| compound | symmetry | case | theory | remark | electron-phonon coupling strength λ | mean free path of electrons at 300 K [nm] | lab value |
|---|---|---|---|---|---|---|---|
| cubic WNi3 | Pm-3n | - | PBEsol | doubtful | 0.196 | 17.91 | - |
| orthorhombic YAlB | Cmcm | - | r2SCAN | - | 0.491 | 5.761 | - |
| V | Im-3m | - | r2SCAN | doubtful | 1.886 | 1.358 | electron–phonon coupling constant 0.6 (empirical, from tunnelling, Tc and specific heat) |
| orthorhombic SrRhNi | Imma | - | r2SCAN | - | 0.259 | 7.216 | - |
| tetragonal Cu2STe | P-4m2 | +2.4% biaxial strain in the (100) plane, other dimensions held | r2SCAN | - | 0.431 | 6.783 | - |
| orthorhombic WVSiGe3 | Amm2 | - | r2SCAN | - | 0.225 | 10.12 | - |